Calculated properties

Formula  Space group  Case  Functional  Remark  Cleavage energy [J/m²]
BiTeSe₄  P1̄  two-dimensional (2D) nanosheet, 2 monolayers  r2SCAN+D3(BJ)  doubtful: the cells may differ in a second way, such as a distortion that only some of them made, so their differences needn't come from the stated change  0.4
MgBrAt  C2/m  sheet, 2 layers  HSE06+D3  -  0.1